Computed values

Crystal, Space group, Case, experiment, Theory, Remark, Result
GeBi4Te7, "P-3m1, No. 164", "point defect Sr(Bi) (site 2 of 2), 1 in 16", -, r2SCAN+rVV10, -, substitution energy -2.44 eV
PdAuGa2, "P21/m, No. 11", -, -, r²SCAN, -, occupation n_4d per Pd atom 9.3; occupied Pd 4d band centre relative to E_F -3.33 eV; occupation n_5d per Au atom 9.6; occupied Au 5d band centre relative to E_F -5.24 eV; occupation n_4s per Ga atom 1.2; occupied Ga 4s band centre relative to E_F -6.46 eV
In3GaO6, "R-3, No. 148", "point defect N(O), site 18f at 0.02 0.2 0.4, in the growth that favours it most", -, r2SCAN with HSE06 band edges, further charges may be stable, formation energy (E_F = E_g/2) 2.92 eV
Sr2Ag2SeSF2, "P4mm, No. 99", -, -, r²SCAN, -, energy above the convex hull 1 meV atom⁻¹; cohesive energy of the solid 4.34 eV atom⁻¹; mass density 5.75 g/cm3
Rb2Sr(SeO3)2, R-3m, -, -, r²SCAN, -, mean Bader atomic volume of rubidium 25.5 Å³; mean Bader atomic volume of strontium 17.0 Å³; mean Bader atomic volume of selenium 17.2 Å³; mean Bader atomic volume of oxygen 17.5 Å³
"a-Zn–W–Ga–O (24.9 at.% Zn, 8 at.% W, 7.2 at.% Ga and 59.8 at.% O)", -, -, -, r2SCAN+rVV10, a learned potential made the glass, harmonic specific heat at 500 K 0.488 J g⁻¹ K⁻¹; harmonic specific heat at 600 K 0.504 J g⁻¹ K⁻¹
Fr2KMoF6, Fm-3m, -, -, r2SCAN+U, -, volume per atom 20.1 Å^3/atom
RhIrIn2, Fm-3m, -, -, r²SCAN, -, density of states at the Fermi level 0.57 per eV per atom
Zn2Si5O12, C2, -, -, r2SCAN+rVV10, -, magnetization M 0.00 μ_B/atom
Cs2BaPbBr6, "P21/c, No. 14", -, -, r2SCAN+rVV10, -, mean Bader atomic volume of cesium 40.4 Å³; mean Bader atomic volume of barium 27.9 Å³; mean Bader atomic volume of lead 24.9 Å³; mean Bader atomic volume of bromine 44.9 Å³
Ca3Pd5Zn2, "P4/mbm, No. 127", -, -, r²SCAN, -, Drude plasma frequency 4.37 eV; root-mean-square Fermi velocity 5.79 ×10⁵ m/s; ρ_0λ product 16.2 ×10⁻¹⁶ Ω m²; smallest intraband plasma frequency 3.84 eV; largest principal plasma frequency 5.27 eV; product of bulk resistivity and mean free path (ρ_0λ) along the optimal axis 12.5 ×10⁻¹⁶ Ω m²
MgPd2Ga, P4/mmm, -, -, LDA, -, DOS near E_F (about ±0.2 eV) 0.443 states/eV per atom; mean carrier speed at the Fermi energy 6.388 10⁵ m/s
Ba2CoWO6, Fm-3m, -, "Ba(Co0.5W0.5)O3 (alloy, Fm-3m): static permittivity 19 (ceramic, at microwave frequency)", PBEsol+U, -, static dielectric constant ε_0 23.8
pyrochlore bismuth stannate, -, -, -, TASK, -, threshold energy for strong absorption (10 per micrometer) 4.875 eV; R(589 nm) 13.76 %; real part of the complex refractive index at 589 nm 2.179; extinction coefficient k at 589 nm 0.000; real part of the complex refractive index at 193 nm 2.756; extinction coefficient k at 193 nm 1.294
AgInF5, "Immm, No. 71", -, -, r²SCAN, -, c-axis electron effective mass 1.6 m₀; m_e* along b 3.8 m₀; effective electron mass in the a direction 7.3 m₀
CaGa2SiP3N, "Cm, No. 8", -, -, SevenNet-0 (machine-learned potential), -, volume per atom 18.9 Å^3/atom
GaAlAsP, R3m, -, -, r²SCAN, -, ΔE_f -0.57 eV atom⁻¹
AgGaSe2O8, C2/m, -, -, HLE16, -, one-third of the trace of the high-frequency dielectric tensor 2.897; directionally averaged long-wavelength refractive index 1.702
GeOF2, P21, -, -, r2SCAN+rVV10, -, mean Bader atomic volume of germanium 7.4 Å³; mean Bader atomic volume of oxygen 15.7 Å³; mean Bader atomic volume of fluorine 15.2 Å³
La4SnBi2Se, P2/m, -, -, r2SCAN+rVV10, -, bare conduction-electron plasma energy E_p 1.49 eV; lowest of the three principal unscreened plasma energies 1.39 eV; lowest plasmon excitation energy 11.89 eV; α_s (opaque sample) 62 %; light transmittance τ_v of a 10 nm layer 42 %; width of the photon-energy range with hyperbolic dispersion 0.00 eV
RbKWS4, "P21/m, No. 11", -, -, r2SCAN+rVV10, -, electron band mass 1.90 m₀
Ag2ZnSiTe4, "I-4, No. 82", "point defect Al(Si), in the growth that favours it most", -, r2SCAN+rVV10 with HSE06 band edges, -, formation energy (E_F = E_g/2) -0.01 eV
Cs3RbBr4, "Cmmm, No. 65", "+3% uniaxial strain along [001], other dimensions held", -, PBEsol, -, lowest optical-branch frequency at the BZ center (negative for an imaginary mode) 25.20 1/cm; one-third of the trace of the high-frequency dielectric tensor 2.596; directionally averaged long-wavelength refractive index 1.611
Sr32V7MoN32, "P1, No. 1", -, -, r²SCAN, -, bulk modulus B_0 69 GPa
LaAuO, "P4/nmm, No. 129", -, -, HSE06+SOC, -, intrinsic a-axis conductivity normalised by the relaxation time τ at 300 K 0.0093 ×10¹⁸ per Ω m s; intrinsic a-axis conductivity normalised by the relaxation time τ at 600 K 0.63 ×10¹⁸ per Ω m s; intrinsic a-axis conductivity normalised by the relaxation time τ at 900 K 3.3 ×10¹⁸ per Ω m s; σ_cc/τ at zero doping and T = 300 K 0.0074 ×10¹⁸ per Ω m s; σ_cc/τ at zero doping and T = 600 K 0.37 ×10¹⁸ per Ω m s; σ_cc/τ at zero doping and T = 900 K 1.4 ×10¹⁸ per Ω m s
SrSF, "Cmce, No. 64", at 300 K, -, r²SCAN, -, lattice thermal conductivity along the a axis within a single 100 nm grain 1.9 W/(m K); intragrain lattice thermal conductivity along b for a grain size of 100 nm 2.9 W/(m K); intragranular κ_lat along the c axis (grain size 100 nm) 2.9 W/(m K)
Au5Zn4, Immm, -, -, r²SCAN, -, shortest Au–Zn distance 2.69 Å
PtSnI6, "R-3, No. 148", (11-26) slab, -, r2SCAN+rVV10, -, surface energy per unit area 0.27 J m-2
FrPbBi, "Imm2, No. 44", -, -, r2SCAN shifted to the HSE06 gap+SOC, -, index of refraction along a at a wavelength of 589 nm 3.37; refractive index at 589 nm for light polarized along b 3.34; refractive index along the c axis at 589 nm 3.47
SmBi2O4Br, "P4/mmm, No. 123", -, -, r²SCAN, -, rms atomic displacement of samarium per Cartesian direction at 298 K 0.077 Å; rms atomic displacement of bismuth per Cartesian direction at 298 K 0.077 Å; rms atomic displacement of oxygen per Cartesian direction at 298 K 0.086 Å; rms atomic displacement of bromine per Cartesian direction at 298 K 0.125 Å
La2ScRhO6, P21/c, "(001) surface, ending in half a plane of La2O2 over 2 O, from the bulk band edges", -, r²SCAN, -, CBM depth below vacuum 1.12 eV
Mg8Pt4B, Fd-3m, -, -, r²SCAN, -, occupation n_5d per Pt atom 9.3; occupied Pt 5d band centre relative to E_F -3.75 eV; occupation n_2p per B atom 2.9; occupied B 2p band centre relative to E_F -4.79 eV